Simulation summary

crystal & symmetry & theory & calculated TB-mBJ direct–fundamental bandgap difference ΔE_g [eV] \\
\hline
triclinic BGGS & P1, No. 1 & mBJ & 0.05 \\